Task: estimate the r2SCAN+rVV10 result for Ni2AsSe2 (P63/mmc).
Answer: unscreened plasma frequency 3.37 eV, square root of the mean-square Fermi velocity 4.09 ×10⁵ m/s, product of resistivity and mean free path 18.9 ×10⁻¹⁶ Ω m², lowest free-carrier plasma energy 2.74 eV, ω_p,max 3.64 eV and resistivity × MFP along the best axis 16.1 ×10⁻¹⁶ Ω m²

Task: estimate the r2SCAN result for Mg2Zn2SiN4 (P-1).
Answer: cell volume per atom 11 Å³ per atom

Q: What does r2SCAN+rVV10 give for the titanium trialuminide (112)/niobium pentoxide (100) interface (remark: this method failed a lab check: work of separation)?
A: The work of separation per unit area is 1.80 J/m2.

Task: estimate the r2SCAN+rVV10 result for the zirconium nitride (100)/Cu2HgGeS4(110) interface (remark: this method failed a lab check: work of separation).
Answer: work of separation per unit area 1.78 J/m2

Q: What does r2SCAN with HSE06 band edges give for a Se-site vacancy (VSe) in RhPSe (P213) (remark: further charges may be stable)?
A: The FWHM at 300 K of the luminescence from electron capture by a centre of charge +1 is 0.26 eV.

Q: What does PBEsol give for AgGaO2 (I-42d) (under uniaxial strain of +2.4% in the [110] direction)?
A: The density of states N(E) averaged over approximately E_F ± 0.2 eV is 0.272 states/eV per atom, the E_strain is 1.721 meV/atom and the σ (uniaxial, tension positive) is 1.701 GPa.

Q: What does r2SCAN give for BaSr2Ca9 (P4/mmm)?
A: The cell volume per atom is 47 Å³ per atom.

Task: estimate the r2SCAN result for PdAuBi (Cmcm).
Answer: average Bader volume per Pd atom 18.0 Å^3, average Bader volume per Au atom 20.9 Å^3 and average Bader volume per Bi atom 23.1 Å^3

Q: What does r2SCAN give for Y2(CO3)3 (I213)?
A: The maximum squared thickness-shear coupling factor is 0.9 %, the thin-film piezo coefficient e31f (max.) is 0.17 C m⁻² and the maximum harvesting FOM (e_31,f)²/(ε_0ε_r) is 0.42 GPa.

Task: estimate the r2SCAN result for CaMgZnGa2 (I-4m2).
Answer: single-crystal elastic constant C11 74.6 GPa, single-crystal elastic constant C12 41.2 GPa, single-crystal elastic constant C13 44.0 GPa, single-crystal elastic constant C33 93.2 GPa, single-crystal elastic constant C44 38.1 GPa and single-crystal elastic constant C66 35.4 GPa

Q: What does r2SCAN+rVV10 give for the barium hydride chloride (101)/potassium tantalate (110) interface?
A: The work of separation per unit area is 1.18 J/m2, the shortest distance across the interface is 1.87 Å and the interfacial dipole shift is -0.16 eV.

Q: What does MACE-MPA-0 (machine-learned potential) give for TiAuAl2 (P4/mmm)?
A: The lowest optical-branch frequency at the BZ center (negative for an imaginary mode) is 111.1 1/cm.

Task: estimate the r2SCAN+U result for Cu3AuF8 (P-1).
Answer: energy above hull (E_hull) 65 meV/atom, theoretical density 5.65 g/cc and formation energy with SOC -1.613 eV/atom

Q: What does r2SCAN give for Pt2Cu3Zn (Cmmm)?
A: The principal EFG component V_zz at the Zn site is 5.94 ×10²¹ V/m², the asymmetry parameter of the electric field gradient at Zn is 0.21, the modulus of the zinc nuclear quadrupole coupling e²Qq/h is 17.5 MHz and the highest NQR transition frequency for Zn is 5.22 MHz.

Q: What does r2SCAN give for BaCuH3 (Cmc21)?
A: The principal EFG component V_zz at the Ba site is 9.14 ×10²¹ V/m², the asymmetry parameter of the electric field gradient at Ba is 0.25, the modulus of the barium nuclear quadrupole coupling e²Qq/h is 52.2 MHz, the highest NQR transition frequency for Ba is 26.4 MHz, the principal EFG component V_zz at the Cu site is 2.10 ×10²¹ V/m² and the asymmetry parameter of the electric field gradient at Cu is 0.94.

Task: estimate the r2SCAN result for Zn12Al17 (I-43m).
Answer: abs. cross section per particle volume (small sphere in water, 400–700 nm) 2.8 μm²/μm³ and abs. cross section per particle volume (small sphere in water, 700–1350 nm) 0.76 μm²/μm³

Q: What does PBEsol give for Fe5B2 (Cmmm)?
A: The electrical resistivity due to phonon scattering at 300 K along the least resistive direction is 14.91 uOhm cm, the mean spin polarisation of the phonon-limited current is 52 %, the absolute value of the average spin polarisation of the phonon-limited current is 52 % and the maximum current spin polarization in any direction (electron–phonon scattering only) is 62 %.

Q: What does r2SCAN give for SrMnSn (P4/nmm)?
A: The bulk modulus B_0 is 42 GPa.

Task: estimate the r2SCAN+rVV10 result for HgC4N2H4Br2 (C2/m).
Answer: single-crystal elastic constant C11 29.5 GPa, single-crystal elastic constant C12 7.0 GPa, single-crystal elastic constant C13 14.4 GPa, single-crystal elastic constant C22 49.4 GPa, single-crystal elastic constant C23 9.1 GPa and single-crystal elastic constant C33 32.1 GPa

Q: What does r2SCAN give for PbBiF5 (P1)?
A: The hole mass along an axis tilted 19° from [1−10] is 3.0 m₀, the hole effective mass m_h* at 26° from the b* axis is 4.4 m₀ and the hole mass 16° off the c-axis is 8.4 m₀.

Task: estimate the r2SCAN+rVV10 with HSE06 band edges result for Er replacing La (ErLa) in BaLaAuTeSe2 (Cmcm) (in the growth regime where the defect forms most readily).
Answer: formation energy at the VBM for charge state 0 0.33 eV

Q: What does r2SCAN+rVV10 give for TlPbPuBr6 (P-31c)?
A: The electron density-of-states effective mass is 25 m₀, the N_c at 300 K is 3.2e+21 per cm³, the separation between the lowest conduction band and the next one of the same spin is 0.00 eV, the valence band DOS mass is 23 m₀, the valence band effective density of states N_v at 300 K is 2.8e+21 per cm³ and the E(VB) − E(VB−1) in the spin channel of the valence-band maximum is 0.00 eV.

Task: estimate the r2SCAN+SOC result for neutral Zr on the Pd site (ZrPd) (site 4 of 4) in Zr2Pd9Ge (P4/mmm) (supercell size: 24 atoms, reference: pure elements) (remark: doubtful: it includes the strain energy of another functional's geometry).
Answer: E_form 0.3 eV

Q: What does r2SCAN+rVV10 give for Sb(0001) on Ta3N5(110) (pseudobrookite structure)?
A: The film–substrate separation is 2.44 Å.